Simulation summary

* Pnma Co2Si(101) on P-3m1 CaMg2Bi2(10-11): r2SCAN+rVV10 minimum atom–atom distance between film and substrate 2.40 Å, interface dipole 1.70 eV
* P3121 BaZnO2(0001) on I41/amd BaCu2O2(100): r2SCAN+rVV10 minimum atom–atom distance between film and substrate 1.84 Å
* TiAl3(001) (I4/mmm)/BaNb2O6(021) (C2221) interface: r2SCAN+rVV10 minimum atom–atom distance between film and substrate 1.87 Å, interface dipole 1.19 eV
* TaN(11-20) (P-62m)/MgF2(100) (P42/mnm) interface: r2SCAN+rVV10 minimum atom–atom distance between film and substrate 2.05 Å
* Au(100) (Fm-3m)/CdO(100) (Fm-3m) interface: r2SCAN+rVV10 minimum atom–atom distance between film and substrate 2.42 Å, interface dipole 0.823 eV
* HfGe2(010) (Cmcm)/Ba3In2O6(001) (I4/mmm) interface: r2SCAN+rVV10 minimum atom–atom distance between film and substrate 1.87 Å, interface dipole 0.90 eV
* SrTiN2(001) (P4/nmm)/La2Sn2O7(100) (Fd-3m) interface: r2SCAN+rVV10 minimum atom–atom distance between film and substrate 2.07 Å